compound; symmetry; theory; result
ordered Y2GeBr0.5Cl1.5; #8; rVV10; "volume of the unit cell (20 atoms) 545.3 Å³; volume per atom 27.26 Å³"
AlB3P2Sb2; #35; r²SCAN+SOC; unit-cell volume (16 atoms) 272.6 Å³
Ag12NbZrSb2; #139; PET-OMat-S (machine-learned potential); "unit cell volume 619.8 Å³; number of atoms in the cell 32; volume per atom 19.37 Å³"
MoTa3N2; #156; HISS+SOC; "unit cell volume 77.11 Å³; number of atoms in the cell 6"